Computed values

At the r2SCAN+rVV10 level, Bi2F7 (No. 11) shows a calculated E_g of 1.95 eV.

According to DFT-PBEsol, Sc3Cu3SiGe2 (No. 189) has an elastic tensor component C33 of 215.8 GPa, an elastic tensor component C44 of 99.16 GPa, a polycrystalline Poisson's ratio ν (Hill average) of 0.227, a longitudinal sound velocity v_l (polycrystalline) of 6.178 km/s, a polycrystalline transverse sound velocity of 3.671 km/s and an elastic-constant Debye temperature T_D of 485.8 K.

At the DFT-r2SCAN level, ZnSc12N13(5 1 0) surface (No. 87) shows a surface energy σ of 1.29 J m-2.

According to r2SCAN+SOC, holes in the valence band of Y2CrO6 (No. 15) has a S (900 K, doping 1e+18 cm⁻³) of 854 μV K⁻¹, a S (900 K, doping 1e+19 cm⁻³) of 656 μV K⁻¹, a S (900 K, doping 1e+20 cm⁻³) of 458 μV K⁻¹ and a S (900 K, doping 1e+21 cm⁻³) of 258 μV K⁻¹.

According to r2SCAN+rVV10 with HSE06 band edges, an anti-Ruddlesden–Popper Ca4Bi2O(001)/cubic BeS(110) stack has a valence band offset E_v(film) − E_v(substrate) of 3.22 eV and a conduction band offset E_c(film) − E_c(substrate) of 0.06 eV.

According to DFT-r2SCAN, Sc7Ru2Se2 (No. 44) has a number of electrons in occupied 3d states per Sc atom of 1.8, a normalized first moment of the occupied Sc 3d projected density of states about E_F of -1.73 eV, a number of electrons in occupied 4d states per Ru atom of 7.6, a normalized first moment of the occupied Ru 4d projected density of states about E_F of -2.15 eV, a number of electrons in occupied 4p states per Se atom of 4.8 and a normalized first moment of the occupied Se 4p projected density of states about E_F of -4.69 eV.

According to DFT-r2SCAN, NaCuThS3 (No. 63) has a 11 component of the elastic stiffness tensor in Voigt notation of 113 GPa, a 12 component of the elastic stiffness tensor in Voigt notation of 17.9 GPa, a 13 component of the elastic stiffness tensor in Voigt notation of 17.8 GPa, a 22 component of the elastic stiffness tensor in Voigt notation of 39.9 GPa, a 23 component of the elastic stiffness tensor in Voigt notation of 21.9 GPa and a 33 component of the elastic stiffness tensor in Voigt notation of 127 GPa.

According to r2SCAN+rVV10, Ba3BiI3 (No. 221) has a mean Ba Bader volume of 30.6 Å^3, a mean Bi Bader volume of 64.7 Å^3 and a mean I Bader volume of 59.4 Å^3.

At the HSE06+SOC level, the AlP/AlxGa1−xP (x = 0.75) heterojunction, coherently strained to (001)-oriented GaP shows a conduction band offset E_c(second layer) − E_c(first layer) of 0.151 eV, a valence band offset E_v(first layer) − E_v(second layer) of -0.149 eV, a calculated band gap E_g of the first layer of 2.204 eV and a calculated band gap E_g of the second layer of 2.206 eV.

According to DFT-r2SCAN, TiPdBi (No. 139) has a m(Ti) of 0.83 Bohr magnetons and a m(Pd) of 0.07 Bohr magnetons.

According to DFT-r2SCAN, ReSi3 on top of a-ZrO2 (remark: a learned potential made the glass; this method failed a lab check: effective work function on HfO₂) has an effective gate work function φ_m,eff of 3.831 eV.

At the DFT-HSE06 level, Ga4AsPSb2 (No. 82) (+1.5% [100] uniaxial strain) shows a calculated E_g of 1.15 eV.

At the DFT-r2SCAN level, hexagonal MnFeP shows a bulk modulus K of 189 GPa.

At the linear response in r2SCAN level, Zr8C4O3 (C2/m) shows an electron-phonon coupling constant λ of 0.54.

According to DFT-r2SCAN, a (10-10) film of Ca2Au6Sb (about 11 Å thick (on the ordered crystal's own axes)) has an average DOS within approximately ±0.2 eV of the Fermi level of 0.331 states/eV per atom.

At the HSE06+SOC level, Mg2ZnP2 (P3m1) shows an undoped thermopower S at 900 K with relaxation time inversely proportional to the DOS of -396 μV K⁻¹.